* Ca3GeN (Pm-3m): DFT (PBEsol) logarithmically averaged phonon energy ħω_log 15.4 meV, intrinsic London penetration depth 82 nm, superconducting coherence length in the clean limit 717 nm, electron–phonon coupling constant times mean square phonon energy 197 meV²
* Ra3Pd2AgHg3 (P-62m, no. 189): DFT (PBEsol) logarithmically averaged phonon energy ħω_log 5.7 meV, intrinsic London penetration depth 68 nm, superconducting coherence length in the clean limit 1803 nm, electron–phonon coupling constant times mean square phonon energy 20 meV²
* Zr2Ti2Cu3 (P6/mmm, no. 191): DFT (PBEsol) logarithmically averaged phonon energy ħω_log 16.5 meV, intrinsic London penetration depth 62 nm, superconducting coherence length in the clean limit 29 nm, spread of SC gap Δ(k) over the FS 73 %, electron–phonon coupling constant times mean square phonon energy 282 meV²
* Li2CuSi (F-43m, no. 216): DFT (PBEsol) logarithmically averaged phonon energy ħω_log 25.8 meV, electron–phonon coupling constant times mean square phonon energy 319 meV²
* Mg3B4 (Immm): DFT (PBEsol) logarithmically averaged phonon energy ħω_log 51.3 meV, electron–phonon coupling constant times mean square phonon energy 1014 meV²
* ZrAs (Fm-3m): DFT (PBEsol) logarithmically averaged phonon energy ħω_log 13.2 meV, intrinsic London penetration depth 43 nm, superconducting coherence length in the clean limit 104 nm, spread of SC gap Δ(k) over the FS 71 %, electron–phonon coupling constant times mean square phonon energy 192 meV², J_d (clean limit) 51 MA/cm²
* CaBeSi (P-6m2, no. 187): DFT (PBEsol) logarithmically averaged phonon energy ħω_log 28.6 meV, intrinsic London penetration depth 64 nm, superconducting coherence length in the clean limit 1422 nm, electron–phonon coupling constant times mean square phonon energy 555 meV²
* Ra3Au (P-3m1, no. 164): DFT (PBEsol) logarithmically averaged phonon energy ħω_log 4.3 meV, electron–phonon coupling constant times mean square phonon energy 10 meV²
* BaCuAg (P-6m2, no. 187): DFT (PBEsol) logarithmically averaged phonon energy ħω_log 8.8 meV, electron–phonon coupling constant times mean square phonon energy 24 meV²
* PdTeSe (P-3m1, no. 164): DFT (PBEsol) logarithmically averaged phonon energy ħω_log 11.2 meV, intrinsic London penetration depth 44 nm, superconducting coherence length in the clean limit 830 nm, electron–phonon coupling constant times mean square phonon energy 94 meV²
* La2Yb (Immm, no. 71): DFT (PBEsol) logarithmically averaged phonon energy ħω_log 7.0 meV, intrinsic London penetration depth 79 nm, superconducting coherence length in the clean limit 39 nm, spread of SC gap Δ(k) over the FS 48 %, electron–phonon coupling constant times mean square phonon energy 56 meV²
* La2RhPtP2 (P-6m2): DFT (PBEsol) logarithmically averaged phonon energy ħω_log 12.7 meV, intrinsic London penetration depth 73 nm, superconducting coherence length in the clean limit 618 nm, electron–phonon coupling constant times mean square phonon energy 149 meV²
* YScSe2 (R-3m, no. 166): DFT (PBEsol) logarithmically averaged phonon energy ħω_log 11.6 meV, intrinsic London penetration depth 46 nm, superconducting coherence length in the clean limit 84 nm, spread of SC gap Δ(k) over the FS 69 %, electron–phonon coupling constant times mean square phonon energy 174 meV²
* YMg2 Laves phase: DFT (PBEsol) logarithmically averaged phonon energy ħω_log 12.0 meV, intrinsic London penetration depth 75 nm, superconducting coherence length in the clean limit 460 nm, electron–phonon coupling constant times mean square phonon energy 109 meV²
* Ni3InN (Pm-3m, no. 221): DFT (PBEsol) logarithmically averaged phonon energy ħω_log 17.0 meV, electron–phonon coupling constant times mean square phonon energy 163 meV²
* BaSr2 (I4/mmm, no. 139): DFT (PBEsol) logarithmically averaged phonon energy ħω_log 4.9 meV, electron–phonon coupling constant times mean square phonon energy 8 meV²